At the r²SCAN level, Zr3TiFe8 (space group R3m) shows a nearest neighbours (Fe–Fe) of 2.47 Å, a nearest neighbours (Zr–Fe) of 2.87 Å and a nearest neighbours (Ti–Fe) of 2.89 Å.
According to r²SCAN, triclinic EuMoON2 (space group No. 1) has a nearest neighbours (Mo–N) of 1.76 Å, a nearest neighbours (Mo–O) of 1.95 Å and a nearest neighbours (Eu–O) of 2.40 Å.
According to r²SCAN, trigonal CdCm6Si2S14 (space group No. 143) has a nearest neighbours (Si–S) of 2.09 Å, a nearest neighbours (Cd–S) of 2.66 Å and a nearest neighbours (Cm–S) of 2.84 Å.
At the r²SCAN level, monoclinic BaRuGe2 (space group No. 11) shows a nearest neighbours (Ru–Ge) of 2.47 Å and a nearest neighbours (Ba–Ge) of 3.27 Å.
At the r²SCAN level, triclinic PtAg2Au2 (space group No. 2) shows a nearest neighbours (Pt–Pt) of 2.77 Å, a nearest neighbours (Pt–Au) of 2.79 Å, a nearest neighbours (Ag–Au) of 2.81 Å and a nearest neighbours (Pt–Ag) of 2.85 Å.
According to r2SCAN+rVV10, trigonal ytterbium(II) iodide (space group No. 164) has a nearest neighbours (Yb–I) of 3.11 Å.
According to r²SCAN, monoclinic AgGa4Sn (space group No. 12) has a nearest neighbours (Ag–Ga) of 2.60 Å and a nearest neighbours (Ga–Sn) of 2.80 Å.
At the r2SCAN+U level, monoclinic CaGa2VO6 (space group No. 15) shows a nearest neighbours (V–O) of 1.77 Å, a nearest neighbours (Ga–O) of 1.87 Å and a nearest neighbours (Ca–O) of 2.37 Å.
At the r²SCAN level, cubic Co2MnAl (space group No. 225) shows a nearest neighbours (Co–Al) of 2.45 Å and a nearest neighbours (Co–Mn) of 2.45 Å.
At the r2SCAN+U level, triclinic RbMnCr2O8 (space group No. 2) shows a nearest neighbours (Cr–O) of 1.60 Å, a nearest neighbours (Mn–O) of 1.90 Å and a nearest neighbours (Rb–O) of 2.91 Å.
At the r2SCAN+U level, triclinic Li4MnF7 (space group No. 2) shows a nearest neighbours (Mn–F) of 1.83 Å and a nearest neighbours (Li–F) of 1.87 Å.
According to r²SCAN, tetragonal Hf2TaAg (space group No. 123) has a nearest neighbours (Hf–Ta) of 2.98 Å and a nearest neighbours (Hf–Ag) of 3.01 Å.
According to r2SCAN+rVV10, triclinic C10H9ClN4OS (space group No. 2) has a nearest neighbours (H–N) of 1.02 Å, a nearest neighbours (C–H) of 1.08 Å, a nearest neighbours (C–O) of 1.23 Å, a nearest neighbours (C–N) of 1.30 Å, a nearest neighbours (C–C) of 1.39 Å and a nearest neighbours (C–S) of 1.66 Å.
According to r²SCAN, orthorhombic Ca3GaAl (space group No. 63) has a nearest neighbours (Ca–Ga) of 3.15 Å and a nearest neighbours (Ca–Al) of 3.16 Å.
At the r²SCAN level, cubic La12Co6Ag (space group No. 204) shows a nearest neighbours (Co–Co) of 2.27 Å, a nearest neighbours (La–Co) of 2.77 Å and a nearest neighbours (La–Ag) of 3.71 Å.
According to r²SCAN, trigonal Sr3Mg2Cu2As4 (space group No. 164) has a nearest neighbours (Cu–As) of 2.49 Å, a nearest neighbours (Mg–As) of 2.63 Å and a nearest neighbours (Sr–As) of 3.18 Å.